Computed values

BaMnTeO6 (space group P312), start: r²SCAN
functional: DFT (r2SCAN)
energy gap Eg of the r²SCAN calculation used as input to G₀W₀: 2.76 eV

Cs5Li3Al6TiF30 (space group Cm)
functional: derived from DFT (r2SCAN)
energy gap Eg of the r²SCAN calculation used as input to G₀W₀: 1.57 eV